Simulation summary

formula, symmetry, method, remark, result
NiAl4O7, Cmcm, DFT-r2SCAN, another spin order may be lower, total magnetic moment 2.00 μB/formula unit
NbCr4C3, "R-3m, no. 166", DFT-r2SCAN, -, total spin moment per formula unit 0.00 μB
SrCoPd, Pnma, DFT-r2SCAN, -, total magnetic moment per formula unit 0.00 μB
La3B2, "P-31m, no. 162", DFT-r2SCAN, the magnetic order is undecided, total spin moment 0.09 μB/formula unit